First-principles data

formula, space group, functional, result, observed
NbVGaC (niobium vanadium gallium carbide), "P6₃mc, #186", r²SCAN, ΔE_hull 30 meV per atom; cohesive energy Ec 5.95 eV/atom; DOS at the Fermi level 0.55 per eV per atom; unrenormalized Sommerfeld coefficient γ0 5.20 mJ/(mol K²); D_calc 7.12 g cm⁻³, -
TaGeAs, "P4/nmm, #129", r²SCAN, ΔE_hull 33 meV per atom; cohesive energy Ec 5.29 eV/atom; DOS at the Fermi level 0.26 per eV per atom; unrenormalized Sommerfeld coefficient γ0 1.83 mJ/(mol K²); D_calc 10.74 g cm⁻³; ΔHf (incl. SOC) -0.388 eV/atom, -
intermetallic Tb₄FeGa₁₂, "Im3̄m, #229", r²SCAN, ΔE_hull 9 meV per atom; DOS at the Fermi level 0.25 per eV per atom; unrenormalized Sommerfeld coefficient γ0 9.9 mJ/(mol K²); D_calc 8.11 g cm⁻³; net magnetisation without the 4f contribution 1.94 μB per formula unit, -
ordered Zr₀.₅Ti₀.₅B₂, "P6/mmm, #191", r²SCAN, ΔE_hull 19 meV per atom; cohesive energy Ec 6.93 eV/atom; DOS at the Fermi level 0.11 per eV per atom; unrenormalized Sommerfeld coefficient γ0 0.78 mJ/(mol K²); D_calc 5.37 g cm⁻³, -
Nb₂NiTe₅ (niobium nickel telluride), "Cmcm, #63", r2SCAN+rVV10, ΔE_hull 8 meV per atom; cohesive energy Ec 4.34 eV/atom; DOS at the Fermi level 0.24 per eV per atom; unrenormalized Sommerfeld coefficient γ0 4.56 mJ/(mol K²); D_calc 6.83 g cm⁻³; ΔHf (incl. SOC) -0.468 eV/atom, -
Sr₂Pd₄BiSb₃ (strontium palladium bismuth antimonide), "P4̄m2, #115", r²SCAN, ΔE_hull 0.0 meV per atom; cohesive energy Ec 3.78 eV/atom; DOS at the Fermi level 0.39 per eV per atom; unrenormalized Sommerfeld coefficient γ0 9.2 mJ/(mol K²); D_calc 8.15 g cm⁻³; ΔHf (incl. SOC) -0.774 eV/atom, -
intermetallic Ba₃Au₄Sn₂, "C2/m, #12", r²SCAN, ΔE_hull 59 meV per atom; cohesive energy Ec 3.68 eV/atom; DOS at the Fermi level 0.63 per eV per atom; unrenormalized Sommerfeld coefficient γ0 13.41 mJ/(mol K²); D_calc 8.59 g cm⁻³; ΔHf (incl. SOC) -0.751 eV/atom, -
CaCoPt₂Si₂ (calcium cobalt platinum silicide), "Cmmm, #65", r²SCAN, ΔE_hull 53 meV per atom; cohesive energy Ec 5.41 eV/atom; DOS at the Fermi level 0.35 per eV per atom; unrenormalized Sommerfeld coefficient γ0 4.92 mJ/(mol K²); D_calc 9.71 g cm⁻³; ΔHf (incl. SOC) -0.813 eV/atom, -
Sr₂CdPtO₆ (strontium cadmium platinum oxide), "P2₁/c, #14", r²SCAN, ΔE_hull 56 meV per atom; cohesive energy Ec 4.46 eV/atom; DOS at the Fermi level 0.47 per eV per atom; unrenormalized Sommerfeld coefficient γ0 11.1 mJ/(mol K²); D_calc 7.05 g cm⁻³; ΔHf (incl. SOC) -1.747 eV/atom, -
intermetallic MgNiSn, "F4̄3m, #216", r²SCAN, ΔE_hull 26 meV per atom; cohesive energy Ec 3.46 eV/atom; DOS at the Fermi level 0.50 per eV per atom; unrenormalized Sommerfeld coefficient γ0 3.54 mJ/(mol K²); D_calc 6.01 g cm⁻³; ΔHf (incl. SOC) -0.247 eV/atom, -
intermetallic RbInSn, "P4/nmm, #129", r²SCAN, ΔE_hull 14 meV per atom; cohesive energy Ec 2.45 eV/atom; DOS at the Fermi level 0.24 per eV per atom; unrenormalized Sommerfeld coefficient γ0 1.65 mJ/(mol K²); D_calc 4.89 g cm⁻³; ΔHf (incl. SOC) -0.313 eV/atom, -
dititanium nitride (Ti2N), "P3̄1m, #162", r²SCAN, ΔE_hull 66 meV per atom; cohesive energy Ec 6.11 eV/atom; DOS at the Fermi level 0.70 per eV per atom; unrenormalized Sommerfeld coefficient γ0 4.95 mJ/(mol K²); D_calc 4.99 g cm⁻³, Ti2N (P42/mnm): density = 4.913 g/cm³ (X-ray density)